DFT results

DFT (PBEsol) gives RhPd6Pt2 (Immm) a unit cell volume of 261.4 Å³ and a number of formula units Z of 2. r²SCAN+D3(BJ) gives Zr3MoPd2Si3 (Amm2) a unit cell volume (18 atoms) of 293.5 Å³. DFT-LDA predicts that MgZnO2 (Ima2) has a unit cell volume of 383.2 Å³, a number of atoms in the cell of 32 and a volume per atom of 11.97 Å³. DFT (PBEsol) gives Mg2CdZnTe4 (P-42m) a unit cell volume of 257.6 Å³, a number of formula units Z of 1 and a volume per atom of 32.20 Å³. r²SCAN+rVV10 predicts that Ag2Cu2Zn (R-3m) has a unit cell volume (hexagonal axes) of 212.3 Å³, a number of formula units Z of 3 and a volume per atom of 14.15 Å³. DFT (PBE) predicts that Sr2HfTiO6 (I4/m) has a unit cell volume of 262.7 Å³, a number of formula units Z of 2 and a volume per atom of 13.14 Å³. DFT (PBEsol) gives halite (NaCl) a unit cell volume of 176.0 Å³ and a number of atoms in the cell of 8. DFT (r2SCAN) predicts that Sc8As3Se4 (C2/m) has a unit cell volume of 635.4 Å³ and a number of atoms in the cell of 30.